| compound | space group | method | result |
|---|---|---|---|
| AlGaNP | P3m1, #156 | vdW-DF-cx | volume of the conventional unit cell (Z = 1) 62.15 Å³ |
| zinc-blende BiIn | - | GGA-PBEsol | unit cell volume 303.9 Å³; number of atoms in the cell 8 |